compound	space group	system	method	computed ε(lowest unoccupied) − ε(highest occupied) [eV]	total spin magnetic moment of the cell [μB]	maximum spin magnetic moment on a single atom [μB]
tetragonal BCu2InS4	I-4	As incorporated on the S sublattice, on 1 of 20 sublattice sites	PBE0	1.360	1	0.177